{"formula": "hafnium tantalum vanadium oxide (HfTaVO₆)", "sg": "P4₂nm", "case": "300 K", "xc": "r²SCAN+U", "lattice thermal conductivity along the a axis within a single 100 nm grain [W/m·K]": 6.1, "intragrain lattice thermal conductivity along b for a grain size of 100 nm [W/m·K]": 6.1, "intragrain lattice thermal conductivity along c for a grain size of 100 nm [W/m·K]": 4.6}
{"formula": "C₁₂H₁₈Cl₄N₂", "sg": "P1̄", "xc": "r²SCAN+rVV10", "occupation n_3p per Cl atom": 5.2, "band center ε_3p − E_VBM of occupied Cl states [eV]": -2.85}